Within SCAN+rVV10, NaH2I [P21/m] is found to have an electron effective mass of 0.53 electron masses.

Within r2SCAN+rVV10, KTl₂VO₄ [Pmn2₁] is found to have an electron effective mass of 0.87 electron masses.

Within r2SCAN+U, V4O3F9 [P1] is found to have an electron effective mass of 9.00 electron masses.

zircon-type TbAsO₄ was studied in DFT-r2SCAN, where its electron effective mass equals 0.47 electron masses.